Ti3Ni4Sb4 (space group I-42m), (101)-oriented surface, outermost layer Ni, subsurface TiSb and Ni, from the bulk band edges
functional: HSE
E_vac − E_CBM: 3.82 eV

LaMnN2 (space group Pmmn), (100)-oriented surface, outermost layer LaMnN2, subsurface LaMnN2, from the bulk band edges
functional: HSE
E_vac − E_CBM: 2.15 eV

Ba2VO(PO4)2 (space group C2/c), (20-1)-oriented surface, outermost layer a half layer of Ba2O2, subsurface OP, 2 O, VO, 2 O, OP, Ba2O2 and OP, from the bulk band edges
functional: r²SCAN+U
E_vac − E_CBM: 2.54 eV

ScAlCl6, 2D form
functional: SCAN
E_vac − E_CBM: 4.03 eV

CuTa2O6 (space group P-1), (100)-oriented surface, film 7.3 angstroms in thickness
functional: HSEsol
remark: not the ground state
E_vac − E_CBM: 4.29 eV

FeIn(BO3)2 (space group R-3), (01-12)-oriented surface, outermost layer a half layer of O, subsurface a half layer of B2O2, a half layer of O and FeIn, from the bulk band edges
functional: HSE
E_vac − E_CBM: 4.99 eV

SnBrCl (space group Pnma), (001)-oriented surface, outermost layer Br, subsurface Sn, from the bulk band edges
functional: r²SCAN+rVV10
E_vac − E_CBM: 3.84 eV

cubic Rb2Se, (331)-oriented surface, outermost layer Rb, subsurface Se, from the bulk band edges
functional: r²SCAN+rVV10
E_vac − E_CBM: 1.50 eV

thiospinel CoRh2S4 (space group Fd-3m), (100) surface, ending in Co over 2 S, from the bulk band edges
functional: r²SCAN
E_vac − E_CBM: 5.09 eV

Al2Te5 (space group C2/m), (20-1)-oriented surface, outermost layer Te, subsurface Te and Al, from the bulk band edges
functional: HSE
E_vac − E_CBM: 3.69 eV

rutile-like CoC4N6, (100)-oriented surface, outermost layer N (out of 3 N), subsurface a half layer of C, 2 N (out of 3 N) and Co, from the bulk band edges
functional: HSE
E_vac − E_CBM: 3.76 eV

Cs2KCoF6 (space group Immm), (110)-oriented surface, outermost layer a half layer of Cs, subsurface F, from the bulk band edges
functional: r²SCAN+U
E_vac − E_CBM: 3.16 eV

SrCrP2O7 (space group P21/c), (100)-oriented surface, outermost layer Sr, subsurface O, from the bulk band edges
functional: r²SCAN+U
E_vac − E_CBM: 0.50 eV

KNaEuNbO5 (space group P4/nmm), (100) surface, 5.6 Å film
functional: HSE
E_vac − E_CBM: 2.45 eV

Fe2TiO5 (space group C2/c), (11-2) surface, ending in O over O, from the bulk band edges
functional: r²SCAN+U
E_vac − E_CBM: 4.89 eV

C2H5KN3O3PS2 (space group P-1), (1-10)-oriented surface, outermost layer S, subsurface a half layer of H and HN, from the bulk band edges
functional: r²SCAN+rVV10
E_vac − E_CBM: 2.29 eV

rhombohedral In2O3, (0001)-oriented surface, outermost layer In, subsurface 3 O, from the bulk band edges
functional: r²SCAN
E_vac − E_CBM: 4.86 eV
experimental value: In2O3 (Ia-3): surface electron affinity 4.5 eV

La3CoGaS7 (space group P63), (10-10)-oriented surface, outermost layer a half layer of Co, subsurface S, S, LaS, LaS, GaS, La, S, S, S, S, La, GaS, LaS, LaS, S, S and 2 Co, from the bulk band edges
functional: HSE
E_vac − E_CBM: 3.31 eV

ordered MgTe0.5S0.5 (space group I-42d), (101)-oriented surface, outermost layer a half layer of Mg, subsurface Te, from the bulk band edges
functional: HSE
E_vac − E_CBM: 3.00 eV

HfSSe, 2D form, bilayer, parallel stacking, Se over S
functional: GGA-PBEsol
remark: doubtful
E_vac − E_CBM: 5.20 eV

BaH2TeO2F4 (space group Pmn21), (110)-oriented surface, outermost layer a half layer of H2F2, subsurface F, from the bulk band edges
functional: r²SCAN
E_vac − E_CBM: 1.44 eV

BeP2 (space group P21/c), (001)-oriented surface, film 6.9 angstroms in thickness
functional: r²SCAN
E_vac − E_CBM: 3.71 eV

Sr(NO2)2·H2O (space group P21), (100)-oriented surface, outermost layer 2 O (out of O2H), subsurface 2 N (out of N2O), O (out of N2O), N, H (out of O2H) and 2 O, from the bulk band edges
functional: HSE
E_vac − E_CBM: 4.04 eV

3R-CuRhO2, (01-15)-oriented surface, outermost layer a half layer of RhO2, subsurface Cu, from the bulk band edges
functional: r²SCAN
E_vac − E_CBM: 4.38 eV